Simulation summary

Within r²SCAN, Mg2O8Sn3 (P6_3mc) is found to have a net magnetic moment per formula unit of 0.00 μB.